Al5CuMn4 [P4/mmm, tetragonal] / r2SCAN / relative change in magnetic moment per unit volumetric strain, (dM/M)/(dV/V) 1.04 / bulk modulus (K) 104 GPa